Computed values

We ran r²SCAN+U on EuCrAmSnO$_6$ (space group F-43m) and found that its ε$_2$^inter(3 eV) is 0.51 and its ε$_2$^inter(5 eV) is 2.6.